[r2SCAN+rVV10] monoclinic C₂H₁₂Cl₆N₆Sn in #15: average Bader charge of Sn = 2.14 e, average Bader charge of C = 1.87 e, average Bader charge of N = -1.30 e, average Bader charge of H = 0.48 e, average Bader charge of Cl = -0.63 e
[r2SCAN+rVV10] orthorhombic Rb₆Pd₃Br₄Cl₈ in #38: average Bader charge of Rb = 0.86 e, average Bader charge of Pd = 0.57 e, average Bader charge of Br = -0.51 e, average Bader charge of Cl = -0.60 e